DFT results

Y3ZnGa2 in P-3m1
functional: r2SCAN
shear modulus: 41.3 GPa
Young's modulus of elasticity: 104 GPa
Poisson coefficient: 0.25
theoretical density: 5.77 g/cc
hydrostatic bulk modulus: 70.0 GPa
A^U: 1.1

Sn3Mg2Se2Te3 in Immm, -0.75% biaxial strain in the (001) plane
functional: PET-MAD-S 1.6 (machine-learned potential)
mean atomic volume: 28 A^3/atom

ScPtPdIn in F-43m
functional: PBEsol+DMFT
largest lasting magnetic moment of any d shell in the paramagnetic regime: 0.000 Bohr magnetons
largest instantaneous d-electron local moment: 0.697 Bohr magnetons
effective mass enhancement: 1.006

Fr2Li3IBr4 in Cm
functional: SOGGA
E_f: -1.6 eV/atom

Sr3Zn3Al8 in Immm
functional: r2SCAN
remark: metallic, and in good metals electrons carry most of the heat
B/G: 1.58
longitudinal sound velocity vL: 5.18 km s⁻¹
sound velocity vT (shear mode): 3.03 km s⁻¹
average speed of sound: 3.36 km s⁻¹
Debye temperature (ΘD): 361 K
theoretical minimum κL: 0.81 W m⁻¹ K⁻¹

BiSbTe in Pnma, Sn at the Sb position, 1 out of 8
functional: PET-OMAD-S (machine-learned potential)
substitution energy: 0.1 eV

Cu3AsS4 in I-42m, As on Cu's site, site 2a at 0 0 0, in the growth that favours it most
functional: r²SCAN with HSE06 band edges
remark: further charges may be stable
defect formation energy at mid-gap: 2.30 eV

Pd5AgAu6 in Cmmm
functional: r2SCAN
E_f: -0.1 eV/atom

CaNiAs in P-6m2
functional: r2SCAN
bulk resistivity times mean free path along the axis where the product is largest: 31.0 ×10⁻¹⁶ Ω m²

Ti3AlB4 in Pmmm
functional: r²SCAN+rVV10
remark: doubtful: it includes the strain energy of another functional's geometry
E_f: -0.9 eV/atom

Cu2Au8In in C2/m
functional: r2SCAN
average QTAIM charge of Cu: 0.41 e
average QTAIM charge of Au: -0.22 e
average QTAIM charge of In: 0.96 e

Rb2CuPd2S4 in Fmmm
functional: r²SCAN+rVV10
bulk modulus: 30 GPa

Gd3O4Br in Cmcm
functional: r²SCAN shifted to the HSE06 gap
refractive index at 589 nm for light polarized along a: 2.00
refractive index for 589 nm light polarised parallel to the b-axis: 1.99
refractive index at 589 nm for light polarized along c: 2.00

ilmenite TiSnO3
functional: r2SCAN
mean atomic volume: 16 A^3/atom

YCu3 in Pmmn
functional: r2SCAN
yttrium 4d occupation number per atom: 2.2
normalized first moment of the occupied Y 4d projected density of states about EF: -2.28 eV
copper 3d occupation number per atom: 9.7
normalized first moment of the occupied Cu 3d projected density of states about EF: -3.20 eV

SrScBi in I4/mmm
functional: r²SCAN+rVV10
scandium 3d occupation number per atom: 1.9
normalized first moment of the occupied Sc 3d projected density of states about EF: -1.39 eV
bismuth 6s occupation number per atom: 1.7
normalized first moment of the occupied Bi 6s projected density of states about EF: -11.47 eV
bismuth 6p occupation number per atom: 4.5
normalized first moment of the occupied Bi 6p projected density of states about EF: -2.99 eV